Computed values

| crystal | space group | functional | average altermagnetic splitting ⟨ΔE⟩ from HSE06 [eV] |
|---|---|---|---|
| CuBO$_{3}$ | R$\bar{3}$c | hybrid DFT (HSE06) | 0.050 |